{"compound": "CsUMoO6", "space_group": "Imma", "method": "r2SCAN+U", "net magnetic moment [μB/atom]": 0.11}
{"compound": "Na3Mg4Sn4", "space_group": "Immm", "method": "r2SCAN+rVV10", "net magnetic moment [μB/atom]": 0.00}
{"compound": "KScMnCl6", "space_group": "P312", "method": "r2SCAN+rVV10", "net magnetic moment [μB/atom]": 0.56}
{"compound": "La2YCoSn", "space_group": "P4/mmm", "method": "DFT-r2SCAN", "net magnetic moment [μB/atom]": 0.00}
{"compound": "PtSO4", "space_group": "Im-3m", "method": "DFT-r2SCAN", "net magnetic moment [μB/atom]": 0.00}
{"compound": "Na3SrNiBi5", "space_group": "P21/m", "method": "r2SCAN+rVV10", "net magnetic moment [μB/atom]": 0.00}
{"compound": "FeRuAu2O8", "space_group": "I-4", "method": "DFT (LDA)", "net magnetic moment [μB/atom]": 0.08}
{"compound": "TaNb6Al", "space_group": "Pmm2", "method": "DFT-r2SCAN", "net magnetic moment [μB/atom]": 0.00}
{"compound": "Tl9GdSe6", "space_group": "I4/m", "method": "r2SCAN+rVV10", "net magnetic moment [μB/atom]": 0.44}
{"compound": "CrRuAl3", "space_group": "P4/nmm", "method": "DFT-r2SCAN", "net magnetic moment [μB/atom]": 0.00}
{"compound": "Na3Tl2RuO6", "space_group": "C2/m", "method": "DFT-r2SCAN", "net magnetic moment [μB/atom]": 0.09}
{"compound": "Ba3Yb2Co2N4", "space_group": "Pccn", "method": "DFT-r2SCAN", "net magnetic moment [μB/atom]": 0.00}
{"compound": "CsSc22C17", "space_group": "P-1", "method": "DFT-r2SCAN", "net magnetic moment [μB/atom]": 0.00}
{"compound": "Pd7Ni", "space_group": "Fm-3m", "system": "spins ferromagnetic", "method": "mBEEF", "remark": "doubtful", "net magnetic moment [μB/atom]": 0.46}
{"compound": "ordered Ge0.25Si0.75", "space_group": "R-3m", "method": "DFT-r2SCAN", "net magnetic moment [μB/atom]": 0.00}
{"compound": "Ti6CO2", "space_group": "P-31m", "method": "DFT-r2SCAN", "net magnetic moment [μB/atom]": 0.00}